DFT results

When Cu₄In₃AlO₈ (C2/m) is calculated with SevenNet-l3i5 (machine-learned potential), the cell volume is 421.9 Å³ and the number of formula units Z is 2.
When Li₃PSe₄ (P4̄3m) is calculated with PET-OMAD-S (machine-learned potential), the cell volume (8 atoms) is 240.3 Å³ and the volume per atom is 30.04 Å³.